First-principles data

According to DFT-r2SCAN, rhombohedral Ag₂GeWO₆ (R3, No. 146) has a net magnetic moment of 0.00 μB/formula unit. At the PBE0 level, triclinic CuZr₇O₁₆ (P1, No. 1) (remark: the magnetic order is undecided) shows a net magnetic moment of 0.00 μB/formula unit. At the r2SCAN+rVV10 level, monoclinic FeCH₃PO₃·H₂O (P2₁, No. 4) shows a net magnetic moment of 0.00 μB/formula unit. According to r2SCAN+D4, trigonal RhPt₂Bi₃ (P3m1, No. 156) has a net magnetic moment of 0.00 μB/formula unit. According to r2SCANh, chalcopyrite-type CuPN₂ has a net magnetic moment of 0.00 μB/formula unit. At the DFT-HSE06 level, orthorhombic MoInO₄ (Cmmm, No. 65) shows a net magnetic moment of 1.00 μB/formula unit. At the DFT-r2SCAN level, orthorhombic V₅GaC₂ (Immm, No. 71) shows a net magnetic moment of 0.00 μB/formula unit. According to HISS, trigonal Ru₂Al (P-3m1, No. 164) (remark: not the ground state) has a net magnetic moment of 1.03 μB/formula unit. At the DFT (LDA) level, tetragonal CoIrNi₄Cu₂ (I4/mmm, No. 139) (remark: another spin order may be lower) shows a net magnetic moment of 3.32 μB/formula unit. According to DFT (LDA), orthorhombic TiTaO₄ (Cmmm, No. 65) has a net magnetic moment of 0.00 μB/formula unit. According to DFT-PBE, tetragonal Ba₂ZnN₂ (I4/mmm, No. 139) has a net magnetic moment of 0.00 μB/formula unit. At the DFT-r2SCAN level, TiFeNiAl (F-43m) (remark: other calculations of this phase find no net moment) shows a net magnetic moment of 1.00 μB/formula unit. According to r2SCAN+rVV10, trigonal Li₂TcI₆ (P-31m, No. 162) has a net magnetic moment of 0.00 μB/formula unit. According to DFT (LDA), tetragonal BaCr₂As₂ (I4/mmm, No. 139) (remark: not the ground state) has a net magnetic moment of 4.11 μB/formula unit. At the r2SCAN+rVV10 level, monoclinic Ti₂SnS₅ (P2₁/m, No. 11) shows a net magnetic moment of 0.00 μB/formula unit. At the BLYP level, tetragonal CeB₄ (P4/mbm, No. 127) shows a net magnetic moment of 0.00 μB/formula unit. At the r2SCAN+rVV10 level, Hg3AsS4Cl (P63mc) shows a net magnetic moment of 0.00 μB/formula unit. According to DFT-r2SCAN, orthorhombic La₂Ni₂Al (Immm, No. 71) has a net magnetic moment of 0.00 μB/formula unit. At the DFT-r2SCAN level, tetragonal Mn₂Co₃IrGa₂ (P-4m2, No. 115) shows a net magnetic moment of 8.93 μB/formula unit. According to DFT-r2SCAN, monoclinic Ca₂Pd₂In (C2/c, No. 15) has a net magnetic moment of 0.00 μB/formula unit. According to DFT-r2SCAN, tetragonal RaBaO₂ (P4/mmm, No. 123) has a net magnetic moment of 0.00 μB/formula unit. According to DFT-r2SCAN, orthorhombic Mn₂Ag₅Ga (Pbam, No. 55) (remark: not the ground state) has a net magnetic moment of 8.41 μB/formula unit. According to DFT-r2SCAN, Co3AlCu3 (Cm) (remark: another spin order may be lower) has a net magnetic moment of 5.52 μB/formula unit. According to DFT-r2SCAN, Pd3Sb (Pmma) has a net magnetic moment of 0.00 μB/formula unit.